First-principles data

Q: What does LDA give for Sc2ZrN3 [Immm, no. 71] (compare: elements)?
A: The DFT-LDA atomic volume is 11.08 Å³ per atom and the LDA formation energy is -2.301 eV/atom.